According to PBEsol, In₃Ag (space group No. 194) has a unit-cell volume (8 atoms) of 209.5 Å³.

According to PET-OMAD-S (machine-learned potential), ZnY₃Mg₂ (space group No. 164) has a cell volume (6 atoms) of 148.9 Å³ and a volume per atom of 24.82 Å³.